tetragonal TbTe (space group I4/mmm) by PBE (remark: not the ground state) -> volume of the conventional unit cell (Z = 2) 123.7 Å³
tetragonal Ni₂CoMn (space group P4/mmm) by PBEsol -> volume of the conventional unit cell (4 atoms) 42.27 Å³
tetragonal WGaO₄F (space group P4/nmm) by PBEsol -> volume of the conventional unit cell (14 atoms) 184.5 Å³
tetragonal ordered In₀.₂₅Ga₀.₂₅Al₀.₅P (space group P4̄2m) by PET-OMAD-S (machine-learned potential) -> unit cell volume 172.1 Å³, number of atoms in the cell 8
K2ZnBr4 (space group P21) by r2SCAN+rVV10 -> volume of the conventional unit cell 448.7 Å³, number of atoms in the cell 14
cubic AlCNi₃ (space group Pm3̄m) by PBEsol -> unit cell volume 51.88 Å³, number of atoms in the cell 5
rhombohedral AlInZnO₄ (space group R3m) by r2SCAN -> volume of the conventional unit cell (hexagonal axes, Z = 3) 234.7 Å³, volume per atom 11.18 Å³
MgHgSiGeAs4 (space group I-4) by optPBE-vdW -> unit cell volume 409.5 Å³, number of atoms in the cell 16, volume per atom 25.59 Å³